Computed values

ordered Cs0.2Na0.8Br (C2/m) by r2SCAN+rVV10 => electron effective mass along [010] 0.35 m₀, electron mass 6° off the ab-plane normal 0.37 m₀, electron effective mass along a direction 6° from [100] 0.39 m₀
PuCa2KO6 (R3) by r2SCAN meta-GGA => electron effective mass along c 30 m₀
BaCuBr4 (I-4m2) by r2SCAN+rVV10 => ab-plane effective electron mass 4.7 m₀
CdMnO2Cl (P21/m) by r2SCAN+U => electron effective mass along [010] 0.41 m₀
VPtO4 (I4_1md) by r2SCAN meta-GGA => ab-plane effective electron mass 2.4 m₀, electron effective mass along c 7.8 m₀
InHg2F8 (C2/m) by r2SCAN+rVV10 => me* (2° from [10−1]) 0.97 m₀, electron mass 22° off the ab-plane normal 7.3 m₀, electron effective mass along [010] 39 m₀
ordered PbBr0.5Cl1.5 (P3m1) by r2SCAN+rVV10 => ab-plane effective electron mass 0.45 m₀, electron effective mass along c 29 m₀
ZnBa2O3 (C2/c) by r2SCAN meta-GGA => electron effective mass along [010] 0.35 m₀, electron mass in a direction 25° away from the perpendicular to the b–c plane 0.40 m₀, electron effective mass at 25° from the c axis 0.44 m₀
NpIn2ScO8 (Cmmm) by r2SCAN meta-GGA => electron effective mass along [010] 26 m₀
C31H41ClCuN5O (P1) by r2SCAN+rVV10 => electron effective mass along a direction 2° from [100] 11 m₀
NpBa2Cs3O6 (C2/m) by r2SCAN meta-GGA => electron mass in a direction 9° away from the perpendicular to the b–c plane 2.6 m₀, electron effective mass at 9° from the c axis 2.9 m₀, electron effective mass along [010] 8.3 m₀
VCrS4 (C2) by r2SCAN+rVV10 => electron effective mass along c 1.5 m₀, electron effective mass along [010] 3.2 m₀, effective mass of electrons normal to the (100) plane 31 m₀